Calculated properties

Crystal & Symmetry & System & Theory & 50% quantile of the κL-weighted phonon frequency distribution [cm⁻¹] & 90% quantile of the κL-weighted phonon frequency distribution [cm⁻¹] \\
\hline
VCrO4-III & - & at 600 K & r²SCAN+U & 101 & 261 \\
TiOBr & Pmmn & at 300 K & r²SCAN+U+rVV10 & 75 & 334 \\
TiMnGeO6 & P42nm & at 600 K & r²SCAN+U & 107 & 299 \\
TaO(PO4) & P4/n & at 300 K & r2SCAN & 86 & 255 \\
spinel Cr2ZnO4 & - & at 300 K & r²SCAN+U & 74 & 234 \\
Au3RbS2 & P-3m1 & at 300 K & r²SCAN+rVV10 & 22 & 69 \\
V3OF5 & C2/m & at 300 K & r²SCAN+U & 86 & 208 \\
RhY6O12 & R-3 & at 600 K & r2SCAN & 66 & 202 \\